compound  symmetry  case  theory  V/N [Å³/atom]
CoPdAs  F-43m  -  SOGGA  14.4
orthorhombic LaZnGa  Ima2, orthorhombic  -  r2SCAN meta-GGA  22.5
tetragonal Rb2Mg2PSb  P4mm, tetragonal  -  r2SCAN meta-GGA  30.4
rhombohedral Ga5PN2Sb2  R3m, rhombohedral  -  r²SCAN+D4  19.4
MgSe  Pmmn  -  PET-OMat-S (machine-learned potential)  29.1
Ca4Bi1.467Sb0.533O  I4/mmm  random alloy  r²SCAN+rVV10  25.9
trigonal Hg3Zn5S5Se3  P3m1, trigonal  -  r²SCAN+rVV10  22.6
trigonal PtCu5Al4  P3m1, trigonal  -  r2SCAN meta-GGA  13.5
tetragonal MgHfZn2  P4/mmm, tetragonal  -  PET-OMat-S (machine-learned potential)  17.8
triclinic YZr9O20  P1, triclinic  -  r2SCAN meta-GGA  11.6
K3Na3SnBr8  R-3m  -  r²SCAN+rVV10  31.9
tetragonal V3Ru2  P4/mmm, tetragonal  -  r2SCAN meta-GGA  13.3
rhombohedral Tl3Ho3PaS8  R-3m, rhombohedral  -  r²SCAN+rVV10  27.3
AuV3O9  C2/c  -  r2SCAN meta-GGA  16.5
rhombohedral Mg2In3VS8  R-3m, rhombohedral  -  r2SCAN meta-GGA  21.7
rhombohedral DyNi3Al9  R32, rhombohedral  -  r2SCAN meta-GGA  15.8